We ran DFT-PBEsol on orthorhombic barium titanium oxide and found that its volume of the conventional unit cell (10 atoms) is 126.8 Å³.
We ran Stillinger-Weber (force field) on Cd3Zn2S2Te3 [Imm2] and found that its volume of the conventional unit cell (20 atoms) is 552.7 Å³.